DFT results

Task: estimate the DFT-r2SCAN result for PtAg2O4 [C2/m] (remark: metallic, and in good metals electrons carry most of the heat).
Answer: Pugh ratio (K/G) 3.07, longitudinal sound velocity vL 3.72 km/s, transverse sound velocity 1.77 km/s, average elastic wave velocity vm 1.99 km/s, characteristic Debye temperature Θ 253 K and κL,min 0.74 W/(m·K)

Q: What does DFT-r2SCAN give for Ca2SiN2 [Cmce] (remark: metallic, and in good metals electrons carry most of the heat)?
A: The Pugh ratio (K/G) is 1.80, the longitudinal sound velocity vL is 7.27 km/s, the transverse sound velocity is 4.10 km/s, the average elastic wave velocity vm is 4.56 km/s, the characteristic Debye temperature Θ is 549 K and the κL,min is 1.4 W/(m·K).

Q: What does DFT-r2SCAN give for Al2Ag2Ca [I4/mmm] (remark: metallic, and in good metals electrons carry most of the heat)?
A: The Pugh ratio (K/G) is 3.28, the longitudinal sound velocity vL is 4.42 km/s, the transverse sound velocity is 2.06 km/s, the average elastic wave velocity vm is 2.32 km/s, the characteristic Debye temperature Θ is 251 K and the κL,min is 0.63 W/(m·K).

Task: estimate the r2SCAN+rVV10 result for SnZnBaSb2 [Cmc21] (remark: metallic, and in good metals electrons carry most of the heat).
Answer: Pugh ratio (K/G) 1.72, longitudinal sound velocity vL 3.29 km/s, transverse sound velocity 1.89 km/s, average elastic wave velocity vm 2.10 km/s, characteristic Debye temperature Θ 198 K and κL,min 0.40 W/(m·K)

Q: What does r2SCAN+U give for Ca2MnIrO6 [P21/c]?
A: The Pugh ratio (K/G) is 2.35, the longitudinal sound velocity vL is 5.88 km/s, the transverse sound velocity is 3.07 km/s, the average elastic wave velocity vm is 3.43 km/s, the characteristic Debye temperature Θ is 455 K and the κL,min is 1.3 W/(m·K).

Task: estimate the DFT-r2SCAN result for CuRhLa [Imma] (remark: metallic, and in good metals electrons carry most of the heat).
Answer: Pugh ratio (K/G) 4.30, longitudinal sound velocity vL 3.95 km/s, transverse sound velocity 1.66 km/s, average elastic wave velocity vm 1.88 km/s, characteristic Debye temperature Θ 212 K and κL,min 0.58 W/(m·K)

Task: estimate the DFT-r2SCAN result for IrAgCaF6 [P-31c].
Answer: Pugh ratio (K/G) 3.98, longitudinal sound velocity vL 3.16 km/s, transverse sound velocity 1.37 km/s, average elastic wave velocity vm 1.55 km/s, characteristic Debye temperature Θ 187 K and κL,min 0.54 W/(m·K)

Task: estimate the DFT-r2SCAN result for Ni2UP2 [I4/mmm] (remark: metallic, and in good metals electrons carry most of the heat).
Answer: Pugh ratio (K/G) 2.32, longitudinal sound velocity vL 4.67 km/s, transverse sound velocity 2.44 km/s, average elastic wave velocity vm 2.73 km/s, characteristic Debye temperature Θ 335 K and κL,min 0.90 W/(m·K)

Task: estimate the DFT-r2SCAN result for La3Pd6Cu2 [Im-3m] (remark: metallic, and in good metals electrons carry most of the heat).
Answer: Pugh ratio (K/G) 2.71, longitudinal sound velocity vL 3.90 km/s, transverse sound velocity 1.94 km/s, average elastic wave velocity vm 2.18 km/s, characteristic Debye temperature Θ 239 K and κL,min 0.59 W/(m·K)

Q: What does DFT-r2SCAN give for CoSmGe2 [Cmcm] (remark: metallic, and in good metals electrons carry most of the heat)?
A: The Pugh ratio (K/G) is 2.17, the longitudinal sound velocity vL is 4.73 km/s, the transverse sound velocity is 2.53 km/s, the average elastic wave velocity vm is 2.82 km/s, the characteristic Debye temperature Θ is 321 K and the κL,min is 0.79 W/(m·K).

Task: estimate the r2SCAN+rVV10 result for Ba2InAlTe5 [Cmc21].
Answer: Pugh ratio (K/G) 1.99, longitudinal sound velocity vL 3.15 km/s, transverse sound velocity 1.73 km/s, average elastic wave velocity vm 1.93 km/s, characteristic Debye temperature Θ 175 K and κL,min 0.34 W/(m·K)

Q: What does r2SCAN+rVV10 give for As2S5 [C2/c]?
A: The Pugh ratio (K/G) is 2.31, the longitudinal sound velocity vL is 2.90 km/s, the transverse sound velocity is 1.52 km/s, the average elastic wave velocity vm is 1.70 km/s, the characteristic Debye temperature Θ is 173 K and the κL,min is 0.38 W/(m·K).
Experimentally, As2S5 (amorphous) has a longitudinal speed of sound of 2.22 km/s.

Task: estimate the DFT-r2SCAN result for ZnCa2Si [P21/m] (remark: metallic, and in good metals electrons carry most of the heat).
Answer: Pugh ratio (K/G) 1.35, longitudinal sound velocity vL 5.52 km/s, transverse sound velocity 3.37 km/s, average elastic wave velocity vm 3.72 km/s, characteristic Debye temperature Θ 380 K and κL,min 0.80 W/(m·K)

Q: What does DFT-r2SCAN give for Nb10BaSiO19 [P63]?
A: The Pugh ratio (K/G) is 1.71, the longitudinal sound velocity vL is 7.25 km/s, the transverse sound velocity is 4.16 km/s, the average elastic wave velocity vm is 4.62 km/s, the characteristic Debye temperature Θ is 597 K and the κL,min is 1.6 W/(m·K).

Q: What does DFT-r2SCAN give for PtCaGe2 [Immm] (remark: metallic, and in good metals electrons carry most of the heat)?
A: The Pugh ratio (K/G) is 2.18, the longitudinal sound velocity vL is 4.47 km/s, the transverse sound velocity is 2.38 km/s, the average elastic wave velocity vm is 2.66 km/s, the characteristic Debye temperature Θ is 294 K and the κL,min is 0.71 W/(m·K).

Q: What does r2SCAN+U give for VMnBiO5 [P-1]?
A: The Pugh ratio (K/G) is 1.77, the longitudinal sound velocity vL is 4.18 km/s, the transverse sound velocity is 2.37 km/s, the average elastic wave velocity vm is 2.64 km/s, the characteristic Debye temperature Θ is 328 K and the κL,min is 0.87 W/(m·K).

Q: What does DFT-r2SCAN give for Al2GaAg2 [R-3m] (remark: metallic, and in good metals electrons carry most of the heat)?
A: The Pugh ratio (K/G) is 2.26, the longitudinal sound velocity vL is 4.66 km/s, the transverse sound velocity is 2.46 km/s, the average elastic wave velocity vm is 2.75 km/s, the characteristic Debye temperature Θ is 321 K and the κL,min is 0.82 W/(m·K).

Q: What does DFT-r2SCAN give for VTlTeO6 [P312]?
A: The Pugh ratio (K/G) is 2.49, the longitudinal sound velocity vL is 3.98 km/s, the transverse sound velocity is 2.04 km/s, the average elastic wave velocity vm is 2.28 km/s, the characteristic Debye temperature Θ is 272 K and the κL,min is 0.72 W/(m·K).

Q: What does r2SCAN+rVV10 give for Ba2HfSe4 [I4/mmm]?
A: The Pugh ratio (K/G) is 1.99, the longitudinal sound velocity vL is 3.92 km/s, the transverse sound velocity is 2.15 km/s, the average elastic wave velocity vm is 2.40 km/s, the characteristic Debye temperature Θ is 228 K and the κL,min is 0.47 W/(m·K).

Q: What does DFT-r2SCAN give for AlPdSr [Pbcm] (remark: metallic, and in good metals electrons carry most of the heat)?
A: The Pugh ratio (K/G) is 2.25, the longitudinal sound velocity vL is 4.09 km/s, the transverse sound velocity is 2.16 km/s, the average elastic wave velocity vm is 2.42 km/s, the characteristic Debye temperature Θ is 253 K and the κL,min is 0.58 W/(m·K).

Q: What does DFT-r2SCAN give for PrNi2As2 [P4/nmm] (remark: metallic, and in good metals electrons carry most of the heat)?
A: The Pugh ratio (K/G) is 2.15, the longitudinal sound velocity vL is 5.05 km/s, the transverse sound velocity is 2.70 km/s, the average elastic wave velocity vm is 3.02 km/s, the characteristic Debye temperature Θ is 351 K and the κL,min is 0.89 W/(m·K).

Q: What does r2SCAN+U give for Sr4NiFe3O12 [Im-3m] (remark: metallic, and in good metals electrons carry most of the heat)?
A: The Pugh ratio (K/G) is 1.53, the longitudinal sound velocity vL is 6.97 km/s, the transverse sound velocity is 4.12 km/s, the average elastic wave velocity vm is 4.56 km/s, the characteristic Debye temperature Θ is 606 K and the κL,min is 1.7 W/(m·K).

Task: estimate the DFT-r2SCAN result for Ga2Mg4Y [Cmmm] (remark: metallic, and in good metals electrons carry most of the heat).
Answer: Pugh ratio (K/G) 1.64, longitudinal sound velocity vL 5.25 km/s, transverse sound velocity 3.04 km/s, average elastic wave velocity vm 3.38 km/s, characteristic Debye temperature Θ 361 K and κL,min 0.81 W/(m·K)

Q: What does DFT-r2SCAN give for Sr3N2 [R-3]?
A: The Pugh ratio (K/G) is 1.95, the longitudinal sound velocity vL is 4.43 km/s, the transverse sound velocity is 2.45 km/s, the average elastic wave velocity vm is 2.73 km/s, the characteristic Debye temperature Θ is 282 K and the κL,min is 0.63 W/(m·K).